Computed values

trigonal Ba₃Ga₃NbSi₂O₁₄ (P321, no. 150); DFT-r2SCAN; electron mass (in the ab plane): 6.2 m_e; electron mass (along c): 0.58 m_e
Tl2SeBr2Cl4 (I4/mmm); r2SCAN+rVV10; electron mass (in the ab plane): 0.56 m_e; electron mass (along c): 0.37 m_e
monoclinic copper chromium zirconium sulfide (CuCrZrS₄) (P2/m, no. 10); DFT-r2SCAN; electron mass (along b): 0.23 m_e; electron mass (at 2° from [101]): 0.92 m_e; electron mass (at 28° from a): 20 m_e
C2H6NI2 (P-1); r2SCAN+rVV10; electron mass (at 20° from the normal to the bc plane): 0.80 m_e; electron mass (at 4° from [111]): 8.8 m_e; electron mass (at 6° from [01−1]): 29 m_e